Computed values

1. Th4MoReC4 [Cm]: r²SCAN unit cell volume (20 atoms) 372.0 Å³
2. ZrN2O5 [P-1]: r2SCAN+rVV10 unit cell volume 406.4 Å³, number of formula units Z 4
3. Li2AgLuCl6 [P312]: r²SCAN unit cell volume (10 atoms) 223.4 Å³
4. Ge2SiN4 [R3m]: r²SCAN unit cell volume (hexagonal axes) 392.1 Å³, number of atoms in the cell 42
5. YZr2Al [P4/mmm]: HSE12 unit cell volume 90.48 Å³, number of atoms in the cell 4, volume per atom 22.62 Å³
6. tungsten(IV) oxide [Pa-3]: PET-OMAD-S (machine-learned potential) unit cell volume 121.2 Å³, number of formula units Z 4, volume per atom 10.10 Å³
7. Ga2TeSe2 [I4_1md]: r²SCAN unit cell volume 583.4 Å³, number of formula units Z 4
8. Sc2SnC [P6_3/mmc]: r²SCAN unit cell volume (Z = 2) 145.9 Å³, volume per atom 18.24 Å³
9. aluminum orthotantalate [P-4m2]: GGA-PBE unit cell volume (6 atoms) 60.68 Å³
10. BaSrAuAs [F-43m]: MS2 unit cell volume (Z = 4) 468.5 Å³
11. NiCdGa [Amm2]: HSE unit cell volume (12 atoms) 205.2 Å³, volume per atom 17.10 Å³
12. MgSbS2Br [C2/m]: LDA unit cell volume 446.1 Å³, number of formula units Z 4
13. Os4Al [I4/m]: r²SCAN unit cell volume (10 atoms) 140.9 Å³
14. Ir7Sn [Fm-3m]: GGA-PBEsol unit cell volume (Z = 4) 466.7 Å³
15. RbKFe2Cl6 [C2/c]: r2SCAN+U+rVV10 unit cell volume 1182 Å³, number of atoms in the cell 40
16. Sn2Te3 [P1]: HSE unit cell volume 335.8 Å³, number of atoms in the cell 10
17. HfSeTe [P63mc]: rVV10 unit cell volume 174.3 Å³, number of atoms in the cell 6
18. Li2C5O5·2H2O [C2/c]: r2SCAN+rVV10 unit cell volume (Z = 4) 690.5 Å³, volume per atom 9.590 Å³
19. Hf2ReIr [P4/mmm]: r²SCAN unit cell volume (4 atoms) 69.32 Å³, volume per atom 17.33 Å³
20. alpha-hafnium metal: GGA-PBEsol unit cell volume (2 atoms) 43.08 Å³
21. Ba2AsSe4 [P2_1/m]: r2SCAN+rVV10 unit cell volume 421.8 Å³, number of atoms in the cell 14
22. Sn4Ge3C [Pm]: GGA-PBEsol unit cell volume 203.0 Å³, number of formula units Z 1
23. Nb3Ru [Immm]: PET-OMAD-S (machine-learned potential) unit cell volume (8 atoms) 131.4 Å³, volume per atom 16.43 Å³
24. ordered Mg0.5Cd0.5Te [P3m1]: GGA-PBEsol unit cell volume 270.6 Å³, number of atoms in the cell 8, volume per atom 33.83 Å³
25. V6Cr4MoIn [Immm]: GGA-PBEsol unit cell volume 313.6 Å³, number of formula units Z 2
26. ordered HgSe0.25S0.75 [P-43m]: r2SCAN+rVV10 unit cell volume (8 atoms) 213.1 Å³
27. TiNiCuAl [P4mm]: GGA-PBE unit cell volume 53.59 Å³, number of formula units Z 1
28. lithium osmate [R-3c]: r2SCAN+SOC unit cell volume (hexagonal axes, 30 atoms) 294.1 Å³
29. Cu2InAlO4 [P-3m1]: r²SCAN unit cell volume (8 atoms) 94.01 Å³
30. Ru2Co3Rh [Pmm2]: MACE-MPA-0 (machine-learned potential) unit cell volume 76.09 Å³, number of formula units Z 1, volume per atom 12.68 Å³
31. Al4N2PAs [Cm]: GGA-PBEsol unit cell volume (16 atoms) 246.1 Å³
32. In2Ga2STe5 [Cm]: PET-OMat-S (machine-learned potential) unit cell volume 681.3 Å³, number of atoms in the cell 20